DFT results

MgCd2V2O8 (P2_1/c), temperature: 300 / Boltzmann equation in PET-MAD, on a structure that the potential relaxed and DFT didn't / average κL at 300 K (MLIP, BTE) 1.15 W/(m K) / MLIP-BTE lattice thermal conductivity κL in the best-conducting direction at 300 K 1.25 W/(m K) / lowest directional lattice thermal conductivity at 300 K from the Boltzmann transport equation with a machine-learning interatomic potential 1.04 W/(m K) / lattice thermal conductivity anisotropy ratio κ_max/κ_min at 300 K (BTE, machine-learned potential) 1.19 / mean phonon thermal conductivity κph at 300 K for isotopically pure material (Boltzmann transport, machine-learned force field) 1.15 W/(m K) / mean frequency-normalised phonon linewidth at 300 K from MLIP-based Boltzmann transport 5.75 %
In15As13S3 (R3m), temperature: 300, grain: 50 / Boltzmann equation in PET-MAD, on a structure that the potential relaxed and DFT didn't / average κL at 300 K (MLIP, BTE) 8.80 W/(m K) / MLIP-BTE lattice thermal conductivity κL in the best-conducting direction at 300 K 9.36 W/(m K) / lowest directional lattice thermal conductivity at 300 K from the Boltzmann transport equation with a machine-learning interatomic potential 8.51 W/(m K) / lattice thermal conductivity anisotropy ratio κ_max/κ_min at 300 K (BTE, machine-learned potential) 1.10 / mean phonon thermal conductivity κph at 300 K for isotopically pure material (Boltzmann transport, machine-learned force field) 8.80 W/(m K) / mean frequency-normalised phonon linewidth at 300 K from MLIP-based Boltzmann transport 1.27 %
Ga2Ge2O7 (P-1), temperature: 300 / Boltzmann equation in PET-MAD, on a structure that the potential relaxed and DFT didn't / average κL at 300 K (MLIP, BTE) 5.36 W/(m K) / MLIP-BTE lattice thermal conductivity κL in the best-conducting direction at 300 K 6.78 W/(m K) / lowest directional lattice thermal conductivity at 300 K from the Boltzmann transport equation with a machine-learning interatomic potential 3.52 W/(m K) / lattice thermal conductivity anisotropy ratio κ_max/κ_min at 300 K (BTE, machine-learned potential) 1.93 / mean phonon thermal conductivity κph at 300 K for isotopically pure material (Boltzmann transport, machine-learned force field) 5.40 W/(m K) / mean frequency-normalised phonon linewidth at 300 K from MLIP-based Boltzmann transport 1.93 %
LiBeN (F-43m), temperature: 300 / Boltzmann equation in PET-MAD, on a structure that the potential relaxed and DFT didn't / average κL at 300 K (MLIP, BTE) 19.51 W/(m K) / MLIP-BTE lattice thermal conductivity κL in the best-conducting direction at 300 K 19.51 W/(m K) / lowest directional lattice thermal conductivity at 300 K from the Boltzmann transport equation with a machine-learning interatomic potential 19.51 W/(m K) / lattice thermal conductivity anisotropy ratio κ_max/κ_min at 300 K (BTE, machine-learned potential) 1.00 / mean phonon thermal conductivity κph at 300 K for isotopically pure material (Boltzmann transport, machine-learned force field) 19.73 W/(m K) / mean frequency-normalised phonon linewidth at 300 K from MLIP-based Boltzmann transport 3.55 %
ZnO (Fm-3m), temperature: 300 / Boltzmann equation in PET-MAD, on a structure that the potential relaxed and DFT didn't / average κL at 300 K (MLIP, BTE) 10.97 W/(m K) / MLIP-BTE lattice thermal conductivity κL in the best-conducting direction at 300 K 10.97 W/(m K) / lowest directional lattice thermal conductivity at 300 K from the Boltzmann transport equation with a machine-learning interatomic potential 10.97 W/(m K) / lattice thermal conductivity anisotropy ratio κ_max/κ_min at 300 K (BTE, machine-learned potential) 1.00 / mean phonon thermal conductivity κph at 300 K for isotopically pure material (Boltzmann transport, machine-learned force field) 11.13 W/(m K) / mean frequency-normalised phonon linewidth at 300 K from MLIP-based Boltzmann transport 5.87 % [measured: ZnO (wurtzite, P63mc): thermal conductivity = 60 W/(m K) (300 K)]
ZnAl2GeN4 (Pmn2_1), temperature: 300 / Boltzmann equation in PET-MAD, on a structure that the potential relaxed and DFT didn't / average κL at 300 K (MLIP, BTE) 70.30 W/(m K) / MLIP-BTE lattice thermal conductivity κL in the best-conducting direction at 300 K 71.75 W/(m K) / lowest directional lattice thermal conductivity at 300 K from the Boltzmann transport equation with a machine-learning interatomic potential 67.46 W/(m K) / lattice thermal conductivity anisotropy ratio κ_max/κ_min at 300 K (BTE, machine-learned potential) 1.06 / mean phonon thermal conductivity κph at 300 K for isotopically pure material (Boltzmann transport, machine-learned force field) 75.54 W/(m K) / mean frequency-normalised phonon linewidth at 300 K from MLIP-based Boltzmann transport 0.44 %
HgAs2 (P2_1/c), temperature: 300 / Boltzmann equation in PET-MAD, on a structure that the potential relaxed and DFT didn't / average κL at 300 K (MLIP, BTE) 0.51 W/(m K) / mean phonon thermal conductivity κph at 300 K for isotopically pure material (Boltzmann transport, machine-learned force field) 0.51 W/(m K) / mean frequency-normalised phonon linewidth at 300 K from MLIP-based Boltzmann transport 4.54 % / coherence (tunnelling) conductivity normalised to total κL at 300 K (BTE, MLIP force constants) 16.70 % / four-phonon scattering fraction for heat-carrying phonons at 300 K (BTE, MLIP) 22.4 % / phonon mean free path at 50% cumulative lattice thermal conductivity at 300 K (BTE, machine-learning potential) 22.6 nm
ZnAl2Te4 (I-4), temperature: 300 / Boltzmann equation in PET-MAD, on a structure that the potential relaxed and DFT didn't / average κL at 300 K (MLIP, BTE) 6.63 W/(m K) / MLIP-BTE lattice thermal conductivity κL in the best-conducting direction at 300 K 7.06 W/(m K) / lowest directional lattice thermal conductivity at 300 K from the Boltzmann transport equation with a machine-learning interatomic potential 6.42 W/(m K) / lattice thermal conductivity anisotropy ratio κ_max/κ_min at 300 K (BTE, machine-learned potential) 1.10 / mean phonon thermal conductivity κph at 300 K for isotopically pure material (Boltzmann transport, machine-learned force field) 6.87 W/(m K) / mean frequency-normalised phonon linewidth at 300 K from MLIP-based Boltzmann transport 0.71 %
ZnAl3O4N (R3m), temperature: 300, grain: 20 / Boltzmann equation in PET-MAD, on a structure that the potential relaxed and DFT didn't / average κL at 300 K (MLIP, BTE) 16.35 W/(m K) / mean phonon thermal conductivity κph at 300 K for isotopically pure material (Boltzmann transport, machine-learned force field) 16.50 W/(m K) / mean frequency-normalised phonon linewidth at 300 K from MLIP-based Boltzmann transport 1.33 % / coherence (tunnelling) conductivity normalised to total κL at 300 K (BTE, MLIP force constants) 2.01 % / four-phonon scattering fraction for heat-carrying phonons at 300 K (BTE, MLIP) 7.8 % / phonon mean free path at 50% cumulative lattice thermal conductivity at 300 K (BTE, machine-learning potential) 13.9 nm
KTlGeTe3 (Pnma), temperature: 300 / Boltzmann equation in PET-MAD, on a structure that the potential relaxed and DFT didn't / average κL at 300 K (MLIP, BTE) 0.26 W/(m K) / MLIP-BTE lattice thermal conductivity κL in the best-conducting direction at 300 K 0.28 W/(m K) / lowest directional lattice thermal conductivity at 300 K from the Boltzmann transport equation with a machine-learning interatomic potential 0.22 W/(m K) / lattice thermal conductivity anisotropy ratio κ_max/κ_min at 300 K (BTE, machine-learned potential) 1.28 / mean phonon thermal conductivity κph at 300 K for isotopically pure material (Boltzmann transport, machine-learned force field) 0.26 W/(m K) / mean frequency-normalised phonon linewidth at 300 K from MLIP-based Boltzmann transport 4.92 %
NiCO3 (R-3c), temperature: 300 / Boltzmann equation in PET-OMat, on a structure that the potential relaxed and DFT didn't / average κL at 300 K (MLIP, BTE) 11.13 W/(m K) / MLIP-BTE lattice thermal conductivity κL in the best-conducting direction at 300 K 11.26 W/(m K) / lowest directional lattice thermal conductivity at 300 K from the Boltzmann transport equation with a machine-learning interatomic potential 11.07 W/(m K) / lattice thermal conductivity anisotropy ratio κ_max/κ_min at 300 K (BTE, machine-learned potential) 1.02 / mean phonon thermal conductivity κph at 300 K for isotopically pure material (Boltzmann transport, machine-learned force field) 11.37 W/(m K) / mean frequency-normalised phonon linewidth at 300 K from MLIP-based Boltzmann transport 1.14 %
CdSnN2 (Pna21), temperature: 300 / Boltzmann equation in PET-MAD, on a structure that the potential relaxed and DFT didn't / average κL at 300 K (MLIP, BTE) 30.92 W/(m K) / MLIP-BTE lattice thermal conductivity κL in the best-conducting direction at 300 K 33.32 W/(m K) / lowest directional lattice thermal conductivity at 300 K from the Boltzmann transport equation with a machine-learning interatomic potential 29.37 W/(m K) / lattice thermal conductivity anisotropy ratio κ_max/κ_min at 300 K (BTE, machine-learned potential) 1.13 / mean phonon thermal conductivity κph at 300 K for isotopically pure material (Boltzmann transport, machine-learned force field) 33.09 W/(m K) / mean frequency-normalised phonon linewidth at 300 K from MLIP-based Boltzmann transport 0.49 %
ordered Hg0.5Cd0.5Te (P2_13), temperature: 300 / Boltzmann equation in PET-MAD, on a structure that the potential relaxed and DFT didn't / average κL at 300 K (MLIP, BTE) 0.89 W/(m K) / MLIP-BTE lattice thermal conductivity κL in the best-conducting direction at 300 K 0.89 W/(m K) / lowest directional lattice thermal conductivity at 300 K from the Boltzmann transport equation with a machine-learning interatomic potential 0.89 W/(m K) / lattice thermal conductivity anisotropy ratio κ_max/κ_min at 300 K (BTE, machine-learned potential) 1.00 / mean phonon thermal conductivity κph at 300 K for isotopically pure material (Boltzmann transport, machine-learned force field) 0.90 W/(m K) / mean frequency-normalised phonon linewidth at 300 K from MLIP-based Boltzmann transport 3.93 %
rhombohedral LaAlO3 (R-3c), temperature: 300 / Boltzmann equation in PET-MAD, on a structure that the potential relaxed and DFT didn't / average κL at 300 K (MLIP, BTE) 12.14 W/(m K) / MLIP-BTE lattice thermal conductivity κL in the best-conducting direction at 300 K 13.12 W/(m K) / lowest directional lattice thermal conductivity at 300 K from the Boltzmann transport equation with a machine-learning interatomic potential 11.65 W/(m K) / lattice thermal conductivity anisotropy ratio κ_max/κ_min at 300 K (BTE, machine-learned potential) 1.13 / mean phonon thermal conductivity κph at 300 K for isotopically pure material (Boltzmann transport, machine-learned force field) 12.15 W/(m K) / mean frequency-normalised phonon linewidth at 300 K from MLIP-based Boltzmann transport 2.10 % [measured: thermal conductivity = 0.32 W/(cm K) (single crystal, substrate at superconducting YBCO bolometer operating temperature)]